Computed values

Crystal, Symmetry, Case, Method, Remark, Result
Cu2P2U, No. 164, +1.5% equibiaxial strain in (10-10), SevenNet-l3i5 (machine-learned potential), -, strain-induced change in total energy 3.599 meV atom⁻¹; mean biaxial stress (tension positive) 2.306 GPa
ordered ZnSe0.875S0.125, No. 216, "Se_Zn center, 16e site, x = 0.62, y = 0.62, z = 0.62, in the growth limit that most favours the defect", r2SCAN with HSE06 band edges, further charges may be stable, defect formation energy at the valence band maximum (q = +2) 1.12 eV; defect formation energy at the valence band maximum (q = +1) 1.19 eV; defect formation energy at the valence band maximum (q = 0) 1.67 eV; defect formation energy at the valence band maximum (q = -1) 3.56 eV; defect formation energy at the valence band maximum (q = -2) 5.34 eV
Ca3As2P, P-62m, -, HSE06 with spin–orbit coupling, -, intrinsic electrical conductivity in the a direction divided by the relaxation time at room temperature 0.00046 ×10¹⁸ per Ω m s; intrinsic electrical conductivity in the a direction divided by the relaxation time at 600 K 0.048 ×10¹⁸ per Ω m s; intrinsic electrical conductivity in the a direction divided by the relaxation time at 900 K 0.29 ×10¹⁸ per Ω m s; undoped electrical conductivity over relaxation time along the c axis at room temperature 0.0040 ×10¹⁸ per Ω m s; undoped electrical conductivity over relaxation time along the c axis at 600 K 0.45 ×10¹⁸ per Ω m s; undoped electrical conductivity over relaxation time along the c axis at 900 K 2.9 ×10¹⁸ per Ω m s
CHoRu2Si(001) surface, No. 63, terminated by half a layer of HoSi over Ru, DFT-r2SCAN, -, mean tensile surface stress (τ11 + τ22)/2 1.6 N/m
Na2ZnRh2O6, C2/m, -, DFT-r2SCAN, -, opposite-spin valence band edge below the VBM 0.32 eV; energy separation between the spin-up and spin-down conduction band minima 1.93 eV
AuC3PtTi4, No. 11, -, DFT-r2SCAN, -, net magnetic moment μ 0.0 μB per atom
BaLa2O5Ti, No. 71, -, DFT-HSE06, -, calculated Eg^dir 0.13 eV
CaCrF6, No. 148, -, DFT-PBEsol, -, enthalpy of formation -3.0 eV atom⁻¹
BSe5Y6, No. 12, -, DFT-r2SCAN, -, D(EF) 0.38 per eV per atom
Na2AgMnBr6, P1, -, r2SCAN+U+rVV10, -, on-site magnetic moment m_Ag -0.20 μB; on-site magnetic moment m_Mn 4.33 μB
ordered Mg1.5Zn0.5Au, No. 65, -1% [010] uniaxial strain, DFT-r2SCAN, -, calculated band gap Eg 0.0 eV
Cs4PuS4, I-42m, -, DFT-HSE06, -, calculated Eg^dir 2.38 eV